Calculated properties

r2SCAN predicts that CsY5S8 in C2/m, No. 12 has a volume of the unit cell of 769.0 Å³ and a number of formula units Z of 2.

SOGGA predicts that Mg2CuAlSe4 in I-42m, No. 121 has a volume of the conventional unit cell of 375.2 Å³ and a number of atoms in the cell of 16.

SevenNet-l3i5 (machine-learned potential) gives La2PtCuAl4 in Amm2, No. 38 a volume of the unit cell of 336.1 Å³ and a number of atoms in the cell of 16.

r2SCAN predicts that Mg8Ag7Bi in P4/mmm has a unit cell volume (16 atoms) of 305.9 Å³ and a volume per atom of 19.12 Å³.

PET-OMat-S (machine-learned potential) gives Ga3Al2BN6 in P3m1 a cell volume of 125.2 Å³ and a number of atoms in the cell of 12.

r2SCAN gives YbLuMgSi2 in Cmmm, No. 65 a volume of the conventional unit cell (Z = 4) of 417.2 Å³.

SevenNet-l3i5 (machine-learned potential) gives CdAlGaTe4 in I-4 a conventional cell volume of 474.4 Å³ and a number of formula units Z of 2.

r2SCAN gives ScZr2Rh4Zn in R-3m a cell volume (hexagonal axes, 24 atoms) of 391.4 Å³.

r2SCAN predicts that Ag5Zn3 in P4/mmm, No. 123 has a volume of the unit cell of 128.8 Å³ and a number of atoms in the cell of 8.

LDA predicts that Hf2S in P63/mmc has a cell volume V of 110.5 Å³ and a number of formula units Z of 2.

MS-B86bl predicts that CaRuFeGe2 in I-4m2 has a unit-cell volume (Z = 2) of 174.9 Å³.

PBEsol predicts that CoSi in P4/mmm, No. 123 has a unit cell volume of 21.04 Å³ and a number of formula units Z of 1.

r2SCAN gives Nb4Al3 in P6/mmm, No. 191 a unit cell volume (Z = 1) of 117.2 Å³ and a volume per atom of 16.75 Å³.

LDA predicts that SmAlO3 in Pnma has a cell volume V of 201.8 Å³ and a number of atoms in the cell of 20.

HSE06 gives VAgGa2 in P4/mmm, No. 123 a unit cell volume (Z = 1) of 60.68 Å³.

r2SCAN predicts that B4As3P in P-43m, No. 215 has a unit-cell volume (Z = 1) of 105.3 Å³ and a volume per atom of 13.16 Å³.